Calculated properties

r2SCAN+rVV10 gives ZnInGaTe2S2 (C2) a magnitude of the In quadrupole coupling constant of 79.7 MHz, a highest pure quadrupole resonance frequency of indium of 13.3 MHz, a gallium electric field gradient (V_zz) of 1.17 ×10²¹ V/m², an EFG asymmetry parameter η at the Ga site of 0.30, a magnitude of the Ga quadrupole coupling constant of 4.85 MHz and a highest pure quadrupole resonance frequency of gallium of 2.46 MHz.

r2SCAN+rVV10 gives NbSi2(0001) (P6222)/GeO2(10-10) (P3121) a shortest distance across the interface of 1.70 Å.

DFT (r2SCAN) gives BaZrWN4 (P-1) a magnetization M of 0.00 Bohr magnetons per atom.

PBEsol+DMFT predicts that V2CSb (P63/mmc) (+1.5% (0001) biaxial strain) has a long-time d-shell moment in the paramagnet (maximum over sites) of 0.263 μB, a max. d-shell μ_inst of 1.832 μB and a quasiparticle mass enhancement of 1.272.

DFT (r2SCAN) predicts that Mg2Ge2As3P (C2) has an elastic constant C46 of 3.1 GPa.

strained cells' levels (r2SCAN, without spin-orbit coupling) gives In3AsS3 (Cm) an electron DP constant of 3.5 eV.

DFT (r2SCAN) gives Mg4Rh3 (I4/mmm) a spectral extent of optical hyperbolicity of 0.00 eV and an average interband ε₂ between 800 and 2500 nm of 21.

DFT (r2SCAN) gives NiCu (P-6m2) an average spin moment per Ni atom including induced moments of 0.38 μB.

Boltzmann equation in the hybrid HSE06 gives Sr4PbO5 (I4) (temperature: 300) a mean relative phonon linewidth at room temperature (BTE, HSE06) of 13.92 %.

DFT (r2SCAN) predicts that SrIn6Sn (Cmmm) has a reflectance (λ = 450 nm) of 83 %, a reflectance (λ = 550 nm) of 83 %, a reflectance (λ = 633 nm) of 84 % and a reflectance (λ = 650 nm) of 84 %.

r2SCAN+U gives the (100) FeB4O7 surface (P21/m) (BO-terminated, with 3 O beneath, from the bulk band edges) a surface ionization energy of 5.55 eV.

DFT (r2SCAN) predicts that Rb2KBiF6 (Fm-3m) has a dE_g/dP of 9.0 meV/GPa, a calculated ∂E_g/∂(ln V) of -0.30 eV, a calculated logarithmic volume derivative of the minimum direct bandgap of -0.47 eV and a B of 33.2 GPa.

DFT (r2SCAN) predicts that Ba2PO3N (Pnma) has a Pugh ratio (K/G) of 1.96, a longitudinal acoustic velocity of 4.96 km s⁻¹, a transverse sound velocity of 2.73 km s⁻¹, an average acoustic velocity of 3.05 km s⁻¹, a Debye temperature of 360 K and a κ_min of 0.91 W m-1 K-1.

DFT (r2SCAN) predicts that ZnSeO4 (Pnma) (remark: has imaginary modes; without LO-TO splitting) has an ω_max(Γ) of 917 cm⁻¹.

r2SCAN+rVV10 predicts that W5Si3(101) (I4/mcm)/MgTi2O5(001) (Cmcm) has a shortest distance across the interface of 1.93 Å and an interface dipole Δ of 0.39 eV.

r2SCAN+rVV10 predicts that Rb3NaNp3S8 (R-3m) has a formation energy relative to the convex hull of 52 meV atom⁻¹, a cohesive energy of the solid of 4.58 eV per atom, a density of 4.79 g/cm^3 and a ΔE_f with SOC of -1.718 eV per atom.

r2SCAN+rVV10 gives K2PaNpSe4 (P2/m) a plasma frequency of 1.00 eV, a square root of the mean-square Fermi velocity of 1.93 ×10⁵ m/s, a ρ_0λ product of 101 ×10⁻¹⁶ Ω m², a lowest free-carrier plasma energy of 0.68 eV, a largest principal plasma frequency of 1.28 eV and a product of bulk resistivity and mean free path (ρ_0λ) along the optimal axis of 67.0 ×10⁻¹⁶ Ω m².

r2SCAN+rVV10 predicts that LiTlAgBr3 (P21/m) has a silver electric field gradient (V_zz) of -2.64 ×10²¹ V/m² and an EFG asymmetry parameter η at the Ag site of 0.71.

DFT (r2SCAN) gives YCoIrB2 (I-4m2) a product of resistivity and electron mean free path along the least favourable axis of 17.7 ×10⁻¹⁶ Ω m².

DFT (r2SCAN) gives CaSiO3 (Imma) an electron effective mass for density of states calculations of 0.43 m_e, a conduction-band effective DOS at room temperature of 7.1e+18 cm⁻³, an E_CB2 − E_CB1 of 0.82 eV, a hole effective mass of 1.3 m_e, a valence-band density-of-states effective mass of 2.3 m_e and a N_V (300 K) of 8.9e+19 cm⁻³.

r2SCAN+rVV10 predicts that melt-quenched amorphous Si23.1Ca15.4O61.5 (remark: a learned potential made the glass) has a density of 2.75 g/cm^3.

r2SCAN+rVV10 shifted to the HSE06 gap predicts that Tl3NbSe3S (R3m) has a calculated absorption threshold measured from the band-gap energy of 0.03 eV, a direct absorption onset at α = 10 μm⁻¹ of 2.95 eV, an α at 589 nm (direct transitions only) of 0.00 per μm and an ideal solar cell efficiency η (thickness L = 0.5 μm, direct absorption) of 11.6 %.

PET-OMat-S (machine-learned potential) gives IrNiSi2 (Pmn21) (remark: without LO-TO splitting) an ω_max(Γ) of 456 cm⁻¹.

DFT (r2SCAN) predicts that the (001) surface of ScCoGa5 (P4/mmm) (no spin) has a specific surface energy of 1.25 J m⁻².